Simulation summary

[PET-OMAD-S (machine-learned potential)] Ba2Cu3AgO4 (C2/m), uniaxially strained by +2% along [010]: strain energy Es = 1.657 meV per atom, uniaxial stress (tension positive) = 1.615 GPa
[PET-OMat-S (machine-learned potential)] Ba2ScNbO6 (Amm2), -1.5% (010) biaxial strain: strain energy Es = 5.415 meV per atom, average in-plane stress (tensile positive) = -4.034 GPa
[DFT (PBEsol)] rock-salt GaN (Fm-3m), +1.5% biaxial strain in the (110) plane: strain energy Es = 6.890 meV per atom, average in-plane stress (tensile positive) = 7.644 GPa
[DFT (PBEsol)] zircon ScVO4, (001) plane strained biaxially by +3%, remaining dimensions unchanged: strain energy Es = 19.77 meV per atom, average in-plane stress (tensile positive) = 8.471 GPa
[DFT-LDA] rock-salt CaSe (Fm-3m), +1% uniaxial strain along [111]: strain energy Es = 0.550 meV per atom, uniaxial stress (tension positive) = 0.748 GPa
[PET-OMat-S+D3(BJ) (machine-learned potential)] stannite Cu2ZnSiTe4 (I-42m), +1.2% (100) biaxial strain: strain energy Es = 1.535 meV per atom, average in-plane stress (tensile positive) = 0.792 GPa
[rigid-ion Morse (force field)] BaSiO3 (P212121), (001) plane strained biaxially by +2.4%, remaining dimensions unchanged: strain energy Es = 6.665 meV per atom, average in-plane stress (tensile positive) = 2.526 GPa
[HSE03] NiAs-type SnCu (P63/mmc), +1.2% (10-10) biaxial strain: strain energy Es = 2.259 meV per atom, average in-plane stress (tensile positive) = 1.409 GPa